DFT results

chromium titanium telluride CrTi2Te6 (C2/m) by r²SCAN+rVV10 -> plasma frequency ωp 2.53 eV, rms band velocity at the Fermi level 5.34 ×10⁵ m/s, λ × ρ0 43.5 ×10⁻¹⁶ Ω m², lowest free-carrier plasma energy 1.76 eV, largest principal plasma frequency 3.24 eV, ρλ along the most favorable axis 26.3 ×10⁻¹⁶ Ω m²
FeIr5 intermetallic (Amm2) by r²SCAN -> plasma frequency ωp 5.34 eV, rms band velocity at the Fermi level 4.05 ×10⁵ m/s, λ × ρ0 7.84 ×10⁻¹⁶ Ω m², lowest free-carrier plasma energy 3.83 eV, largest principal plasma frequency 6.65 eV, ρλ along the most favorable axis 5.59 ×10⁻¹⁶ Ω m²
ScRhCuAl intermetallic (F-43m) by r²SCAN -> plasma frequency ωp 5.58 eV, rms band velocity at the Fermi level 5.80 ×10⁵ m/s, λ × ρ0 9.43 ×10⁻¹⁶ Ω m²
Ca2NiPt4Ge3 (P-4m2) by r²SCAN -> plasma frequency ωp 3.55 eV, rms band velocity at the Fermi level 3.71 ×10⁵ m/s, λ × ρ0 15.7 ×10⁻¹⁶ Ω m², lowest free-carrier plasma energy 2.70 eV, largest principal plasma frequency 3.91 eV, ρλ along the most favorable axis 13.0 ×10⁻¹⁶ Ω m²
PrMgGa intermetallic (P-62m) by r²SCAN -> plasma frequency ωp 1.07 eV, rms band velocity at the Fermi level 3.22 ×10⁵ m/s, λ × ρ0 151 ×10⁻¹⁶ Ω m², lowest free-carrier plasma energy 0.82 eV, largest principal plasma frequency 1.44 eV, ρλ along the most favorable axis 87.6 ×10⁻¹⁶ Ω m²
tantalum arsenide Ta3As (I-4) by r²SCAN -> plasma frequency ωp 1.81 eV, rms band velocity at the Fermi level 2.12 ×10⁵ m/s, λ × ρ0 34.9 ×10⁻¹⁶ Ω m², lowest free-carrier plasma energy 1.62 eV, largest principal plasma frequency 2.15 eV, ρλ along the most favorable axis 28.3 ×10⁻¹⁶ Ω m²
Au3Ga (Cmcm) by r²SCAN -> plasma frequency ωp 6.47 eV, rms band velocity at the Fermi level 10.8 ×10⁵ m/s, λ × ρ0 13.6 ×10⁻¹⁶ Ω m², lowest free-carrier plasma energy 6.05 eV, largest principal plasma frequency 6.80 eV, ρλ along the most favorable axis 11.7 ×10⁻¹⁶ Ω m²
WPd6Al intermetallic (P4/mmm) by r²SCAN -> plasma frequency ωp 3.16 eV, rms band velocity at the Fermi level 3.31 ×10⁵ m/s, λ × ρ0 18.4 ×10⁻¹⁶ Ω m², lowest free-carrier plasma energy 2.54 eV, largest principal plasma frequency 3.43 eV, ρλ along the most favorable axis 15.1 ×10⁻¹⁶ Ω m²
calcium palladium silicide Ca3Pd2Si4 (C2/m) by r²SCAN -> plasma frequency ωp 3.62 eV, rms band velocity at the Fermi level 4.62 ×10⁵ m/s, λ × ρ0 19.3 ×10⁻¹⁶ Ω m², lowest free-carrier plasma energy 1.80 eV, largest principal plasma frequency 4.95 eV, ρλ along the most favorable axis 10.9 ×10⁻¹⁶ Ω m²
Ca5GeSi2 (I4/mcm) by r²SCAN -> plasma frequency ωp 0.81 eV, rms band velocity at the Fermi level 1.82 ×10⁵ m/s, λ × ρ0 170 ×10⁻¹⁶ Ω m², lowest free-carrier plasma energy 0.75 eV, largest principal plasma frequency 0.84 eV, ρλ along the most favorable axis 166 ×10⁻¹⁶ Ω m²
Sc10Al3Sb3 (P-62m) by r²SCAN -> plasma frequency ωp 1.75 eV, rms band velocity at the Fermi level 2.00 ×10⁵ m/s, λ × ρ0 34.5 ×10⁻¹⁶ Ω m², lowest free-carrier plasma energy 1.47 eV, largest principal plasma frequency 1.87 eV, ρλ along the most favorable axis 30.4 ×10⁻¹⁶ Ω m²
Ta2V3Mo4 intermetallic (C2/m) by r²SCAN -> plasma frequency ωp 5.19 eV, rms band velocity at the Fermi level 4.29 ×10⁵ m/s, λ × ρ0 8.77 ×10⁻¹⁶ Ω m², lowest free-carrier plasma energy 4.90 eV, largest principal plasma frequency 5.42 eV, ρλ along the most favorable axis 8.31 ×10⁻¹⁶ Ω m²